Simulation summary

Crystal  Symmetry  Method  Result
AlGaPt  P4/nmm  r2SCAN  E_form -0.81 eV/atom
AuScSnTe3  Cmcm  r2SCAN+rVV10  d_NN(Au–Te) 2.75 angstrom; d_NN(Sc–Te) 2.96 angstrom; d_NN(Au–Sn) 3.04 angstrom